First-principles data

- Lu6SeO12 (R-3): r2SCAN shifted to the HSE06 gap direct absorption onset at α = 1 μm⁻¹ 3.94 eV, calculated optical absorption onset relative to Eg 0.30 eV, direct absorption onset at α = 10 μm⁻¹ 5.67 eV, direct contribution to the absorption coefficient at 589 nm 0.00 per μm, ideal PCE at 0.5 μm absorber thickness (direct transitions only) 0.2 %
- BaMgCu2 (R-3m): r2SCAN reflectance at 450 nm 44 %, reflectance at 550 nm 64 %, reflectance at 633 nm 68 %, reflectance at 650 nm 68 %